When silicon [#206] is calculated with r2SCAN, the unit-cell volume is 293.3 Å³ and the number of atoms in the cell is 16.
When NH<sub>4</sub>LuCl<sub>4</sub> [#15] is calculated with r²SCAN+rVV10, the unit-cell volume is 713.2 Å³ and the number of atoms in the cell is 40.
We ran MACE-MPA-0 (machine-learned potential) on ZnAgNO<sub>4</sub> [#82] and found that its unit-cell volume (Z = 2) is 185.0 Å³ and its volume per atom is 13.21 Å³.
When GeSb2Te4 [I-4m2] is calculated with PET-OMAD-S (machine-learned potential), the unit-cell volume is 427.8 Å³, the number of formula units Z is 2 and the volume per atom is 30.56 Å³.
When MoNi5 [P-62m] is calculated with EAM (force field), the unit-cell volume (6 atoms) is 69.69 Å³.
We ran PBEsol on GaSnH<sub>5</sub> [#71] and found that its unit-cell volume is 165.9 Å³, its number of formula units Z is 2 and its volume per atom is 11.85 Å³.
We ran r²SCAN+rVV10 on VNp<sub>3</sub>K<sub>4</sub>Te<sub>8</sub> [#166] and found that its unit-cell volume (hexagonal axes, 48 atoms) is 1675 Å³.
We ran PBEsol on Ta4VC4 [I4/m] and found that its unit-cell volume (18 atoms) is 208.1 Å³ and its volume per atom is 11.56 Å³.
We ran r2SCAN on Rh<sub>2</sub>BaGeP [#42] and found that its unit-cell volume (Z = 4) is 417.1 Å³.
When Bi<sub>2</sub>Sn<sub>2</sub>Te<sub>5</sub> [#8] is calculated with PBEsol, the unit-cell volume is 605.0 Å³, the number of atoms in the cell is 18 and the volume per atom is 33.61 Å³.
We ran HSE06 on La3YO6 [R-3] and found that its unit-cell volume (hexagonal axes, Z = 6) is 1043 Å³ and its volume per atom is 17.38 Å³.
When Mg2InPN4 [Pmn21] is calculated with HSE06, the unit-cell volume is 189.6 Å³ and the number of formula units Z is 2.